rhombohedral ordered CaTe₀.₂S₀.₈ (space group #166) by r²SCAN → volume of the unit cell (hexagonal axes) 743.7 Å³, number of atoms in the cell 30
rhombohedral HgSnAsSb (space group #160) by BEEF-vdW → volume of the unit cell (hexagonal axes) 410.7 Å³, number of formula units Z 3, volume per atom 34.23 Å³
orthorhombic ordered CsCaP₀.₅As₀.₅ (space group #51) by r²SCAN → volume of the unit cell 433.7 Å³, number of atoms in the cell 12
wurtzite GaAs (space group P63mc) by GFN1-xTB (tight binding) → volume of the unit cell 96.25 Å³, number of formula units Z 2
orthorhombic sodium hydrogen selenide (NaHSe) (space group #40) by r²SCAN → volume of the unit cell 299.6 Å³, number of formula units Z 4
HgInSbS (space group Cm) by PET-OMAD-S+D3(BJ) (machine-learned potential) → volume of the unit cell (Z = 2) 232.8 Å³, volume per atom 29.10 Å³
monoclinic Mg₃Zn₃S₂Te₄ (space group #8) by r2SCAN+D3(BJ)+SOC → volume of the unit cell (Z = 2) 647.0 Å³, volume per atom 26.96 Å³
tetragonal CsNi₂Se₂ (cesium nickel selenide) (space group #139) by r2SCAN+rVV10 → volume of the unit cell (Z = 2) 221.1 Å³
rhombohedral NiGaGe₂O₆ (space group #146) by GGA-PBEsol → volume of the unit cell (hexagonal axes, 30 atoms) 297.6 Å³
monoclinic Pb₂MgGeSe₂S₂ (space group #5) by r²SCAN → volume of the unit cell 778.0 Å³, number of atoms in the cell 32
trigonal yttrium sesquiselenide (Y₂Se₃) (space group #164) by GGA-PBEsol → volume of the unit cell 129.0 Å³, number of atoms in the cell 5
tetragonal MnGa₃As₄ (manganese gallium arsenide) (space group #121) by GGA-PBE → volume of the unit cell 377.4 Å³, number of formula units Z 2, volume per atom 23.59 Å³
Mg4CoNi3Si4 (space group Pm) by r²SCAN → volume of the unit cell (Z = 1) 167.5 Å³
tetragonal CoNbO₄ (cobalt niobium oxide) (space group #113) by r2SCAN+U → volume of the unit cell 123.0 Å³, number of formula units Z 2
orthorhombic In₃AlN₄ (indium aluminum nitride) (space group #25) by PET-OMat-S (machine-learned potential) → volume of the unit cell 116.4 Å³, number of formula units Z 1, volume per atom 14.55 Å³
orthorhombic BaCo(SeO₃)₂ (space group #62) by r2SCAN+U → volume of the unit cell 604.0 Å³, number of atoms in the cell 40, volume per atom 15.10 Å³